Fe3GeS4O in P-6m2 / DFT (PBE) / cell volume V (Z = 1): 153.3 Å³
europium bismuth tungsten oxide (EuBiW2O9) in Pnma / r2SCANh / cell volume V (Z = 4): 728.0 Å³
zirconium titanium oxide (Zr3TiO8) in P-43m / rigid-ion Morse (force field) / cell volume V (12 atoms): 133.0 Å³ / volume per atom: 11.08 Å³
KSr2Y2Ge2O8(AsO4) in I41/acd / hybrid DFT (HSE06) / cell volume V: 2290 Å³ / number of atoms in the cell: 160
BiSF in P4/nmm / DFT (PBEsol) / cell volume V: 105.5 Å³ / number of formula units Z: 2 / volume per atom: 17.59 Å³
zirconium thallium nitride (Zr3Tl2N2) in R-3m / DFT (r2SCAN) / cell volume V (hexagonal axes, 21 atoms): 365.0 Å³
Fe2CoNi intermetallic in P4/mmm / MACE-MPA-0 (machine-learned potential) / cell volume V: 138.0 Å³ / number of formula units Z: 3 / volume per atom: 11.50 Å³
TlRhO3 in Pnma / DFT (r2SCAN) / cell volume V: 233.6 Å³ / number of formula units Z: 4